First-principles data

TiTaSbO6 (P-31c), 121Sb Mössbauer spectrum by r²SCAN -> Sb Mössbauer isomer shift with respect to InSb -11.32 mm/s, Sb quadrupole coupling constant 1.03 mm/s, main component Vzz of the EFG tensor at Sb -2.34 ×10²¹ V/m², antimony electric field gradient (EFG) asymmetry parameter 0.00